At the PBEsol+DMFT level, ordered Hf0.5ZrTi0.5N in Amm2 shows a Sommerfeld constant of 3.924 mJ/(mol K²).
At the r²SCAN, harmonic, at constant volume level, Sc3Zr2N5 in C2/m shows a lattice specific heat at 298 K in the harmonic approximation (r2SCAN) of 190 J/(mol K).
According to r²SCAN, Ir2 S2 Sc7 in Imm2 has an E_above_hull of 34 meV atom⁻¹, an atomisation energy per atom of 5.63 eV per atom, a DOS at EF of 0.51 per eV per atom, a bare electronic specific heat coefficient γ of 13.2 mJ/(mol K²), a density of 5.95 g/cm3 and an E_form (SOC) of -1.231 eV per atom.
At the r²SCAN level, Cu4 Ge4 Hf1 Y2 in Immm shows an E_above_hull of 34 meV atom⁻¹, an atomisation energy per atom of 4.74 eV per atom, a DOS at EF of 0.25 per eV per atom, a bare electronic specific heat coefficient γ of 6.6 mJ/(mol K²), a density of 8.13 g/cm3 and an E_form (SOC) of -0.585 eV per atom.
At the PBEsol+DMFT level, Co4 Nb1 Sc1 in F-43m (+2% (110) biaxial strain, out-of-plane dimension fixed) shows a Sommerfeld constant of 27.084 mJ/(mol K²).
According to r²SCAN, Ge1 Mn1 Pd1 in Pnma has an E_above_hull of 21 meV atom⁻¹, an atomisation energy per atom of 4.12 eV per atom, a DOS at EF of 0.46 per eV per atom, a bare electronic specific heat coefficient γ of 3.27 mJ/(mol K²) and a density of 8.38 g/cm3.
According to r²SCAN, Ag7 Ca1 Zn5 in Imm2 has an E_above_hull of 2 meV atom⁻¹, an atomisation energy per atom of 2.42 eV per atom, a DOS at EF of 0.31 per eV per atom, a bare electronic specific heat coefficient γ of 9.6 mJ/(mol K²) and a density of 8.40 g/cm3.
According to PBEsol+DMFT, the Mg1 Ti1 (101) surface in P4/nmm (10.9 Å thick) has a Sommerfeld constant of 4.186 mJ/(mol K²).
In experiments on ScSi (CrB type, Cmcm), the density is 3.36 g/cm³. At the r²SCAN level, ScSi (scandium monosilicide) in Cmcm shows an E_above_hull of 36 meV atom⁻¹, an atomisation energy per atom of 5.18 eV per atom, a DOS at EF of 0.49 per eV per atom, a bare electronic specific heat coefficient γ of 2.32 mJ/(mol K²) and a density of 3.35 g/cm3.
According to r²SCAN, ordered Ba1.5Sr3.5Ga2 in C2/m has an E_above_hull of 75 meV atom⁻¹, an atomisation energy per atom of 2.37 eV per atom, a DOS at EF of 0.70 per eV per atom, a bare electronic specific heat coefficient γ of 11.55 mJ/(mol K²) and a density of 3.76 g/cm3.
At the r²SCAN level, Al2 Nb1 Ni9 in P4/mmm shows an E_above_hull of 0.0 meV atom⁻¹, an atomisation energy per atom of 5.02 eV per atom, a DOS at EF of 0.46 per eV per atom, a bare electronic specific heat coefficient γ of 13.1 mJ/(mol K²) and a density of 8.27 g/cm3.
At the PBEsol+DMFT level, Ni2 Sn2 Sr1 in I4/mmm shows a Sommerfeld constant of 9.490 mJ/(mol K²).